Simulation summary

MoTa [P4/nmm, #129]; PBEsol; crystallographic density D_x: 14.04 g/cm3; average nearest-neighbour interatomic distance: 2.745 angstrom; lattice constant a: 3.184 angstrom; unit cell dimension c: 6.462 angstrom; mean distance d_avg of the 8 nearest atoms from the Ta site: 2.798 angstrom
Tl2PtS2 [Cmce]; r²SCAN+rVV10; net spin moment: 0.00 μB/atom